## FeGe₂Rh₄ (space group No. 166)
r2SCAN results
g(E_F): 0.29 per eV per atom

## Bi₂OSc₄ (space group No. 139)
r2SCAN results
g(E_F): 0.52 per eV per atom

## ordered Hf₀.₂₅Ti₀.₇₅ (space group No. 59)
r2SCAN results
g(E_F): 0.84 per eV per atom

## Ag₈Al₄Y (space group No. 139)
r2SCAN results
g(E_F): 0.31 per eV per atom

## AuBa₂Ge₃ (space group No. 187)
r2SCAN results
g(E_F): 0.78 per eV per atom

## Sc8BiSb5 (space group I-4)
r2SCAN results
g(E_F): 0.33 per eV per atom

## Ag₂Ga₅Zn₅ (space group No. 12)
r2SCAN results
g(E_F): 0.28 per eV per atom

## OSc₂Si₂Y₂ (space group No. 139)
r2SCAN results
g(E_F): 0.37 per eV per atom